[LDA] SrIrGe2 (space group No. 166) (remark: without LO-TO splitting): highest Γ-point phonon frequency = 208 cm⁻¹
[r2SCAN] BeCdGe2As4 (space group No. 82), +1% [001] uniaxial strain (remark: without LO-TO splitting): highest Γ-point phonon frequency = 469 cm⁻¹
[r2SCAN] Ra3In2O5Cl2 (space group No. 139) (remark: without LO-TO splitting): highest Γ-point phonon frequency = 691 cm⁻¹
[EAM (force field)] MgCuAl (space group No. 63) (remark: without LO-TO splitting): highest Γ-point phonon frequency = 337 cm⁻¹
[r2SCAN] TbRh2Ge2 (space group No. 139) (remark: without LO-TO splitting): highest Γ-point phonon frequency = 273 cm⁻¹
[r²SCAN+U] Ti2O3 (space group No. 61) (remark: without LO-TO splitting): highest Γ-point phonon frequency = 708 cm⁻¹; vs experiment: Ti2O3 (R-3c): highest zone-centre phonon = 564 cm⁻¹ (298 K, Eg mode, Raman)
[HSE06] LiScCuAl (space group No. 216) (remark: without LO-TO splitting): highest Γ-point phonon frequency = 418 cm⁻¹
[r²SCAN+rVV10] Ge8Te7Se (space group No. 160) (remark: without LO-TO splitting): highest Γ-point phonon frequency = 191 cm⁻¹
[PBEsol] WMo3N4 (space group No. 25) (remark: without LO-TO splitting): highest Γ-point phonon frequency = 583 cm⁻¹
[PBEsol] PtCoGa (space group No. 12) (remark: without LO-TO splitting): highest Γ-point phonon frequency = 237 cm⁻¹
[PBEsol] Mg2PbS3 (space group No. 164), (0001)-plane biaxial strain: -1% (remark: without LO-TO splitting): highest Γ-point phonon frequency = 350 cm⁻¹
[r2SCAN] Ca3Cu2Zn2P4 (space group No. 164) (remark: without LO-TO splitting): highest Γ-point phonon frequency = 322 cm⁻¹
[PBEsol] ZrZnIn2 (space group No. 123) (remark: without LO-TO splitting): highest Γ-point phonon frequency = 210 cm⁻¹
[PET-OMAD-S (machine-learned potential)] HgGa2Se2 (space group No. 166) (remark: doubtful: it relaxed to a cell whose proportions differ from the given one's by over 8%; without LO-TO splitting): highest Γ-point phonon frequency = 300 cm⁻¹
[r2SCAN] CuAuSeS3 (space group P21/m) (remark: without LO-TO splitting): highest Γ-point phonon frequency = 442 cm⁻¹
[MACE-MPA-0 (machine-learned potential)] Nb4GaSi (space group I422), on the lattice of Zr4GaSi (remark: without LO-TO splitting): highest Γ-point phonon frequency = 188 cm⁻¹